r2SCAN gives tetragonal BiOCl [P4/nmm] (remark: the highest polar mode's) a TO phonon at Γ of 487 cm⁻¹.